Crystal  Space group  Case  Functional  Remark  Result
monoclinic Li₃Cr₂TiSe₆  C2/m, No. 12  -  r2SCAN  -  formation energy from the elements -1.19 eV atom⁻¹
La4ScTe7  Cm  -  r2SCAN+rVV10  -  La 5d PDOS at EF (states/eV/La atom) 0.31; La 4f PDOS at EF (states/eV/La atom) 0.053; Sc 3d PDOS at EF (states/eV/Sc atom) 0.52; Te 5s PDOS at EF (states/eV/Te atom) 0.001; Te 5p PDOS at EF (states/eV/Te atom) 0.023
monoclinic BaSrGeS₄  P2₁/m, No. 11  Vac_{S}, 4f site at (0.5, 0.01, 0.25), at the chemical potential limit giving the lowest defect formation energy  r2SCAN+rVV10 with HSE06 band edges  further charges may be stable; By its imaginary polar vibration the perfect crystal would distort at 0 K, and these numbers are for the undistorted form  defect formation energy with EF halfway between the VBM and CBM 1.12 eV
orthorhombic Co₅Ni₆Rh  Cmmm, No. 65  -  r2SCAN  -  local magnetic moment on Rh 0.86 Bohr magnetons
CH8N4O4Te  P-1  -  RS-DDH  -  calculated energy gap 6.10 eV
RbZnPuTe3  Cmcm  -  r2SCAN+rVV10  -  EFG Vzz (Rb) -0.189 ×10²¹ V/m²; rubidium electric field gradient (EFG) asymmetry parameter 0.33; absolute value of eQV_zz/h at the rubidium nucleus 0.611 MHz; highest Rb NQR frequency 0.311 MHz; EFG Vzz (Zn) -3.13 ×10²¹ V/m²; zinc electric field gradient (EFG) asymmetry parameter 0.47
Al4Ti3C6  R-3m  -  r2SCAN  -  lattice parameter a 3.214 Å; c lattice constant 47.06 Å
orthorhombic Zr₄ON₃  Cmmm, No. 65  -  r2SCAN  -  bulk modulus 239 GPa